## NdYbS3 [Cmcm, orthorhombic]
DFT (r2SCAN) results
Yb-site m_spin magnitude (incl. SOC, excl. Nd 4f moments): 0.63 μ_B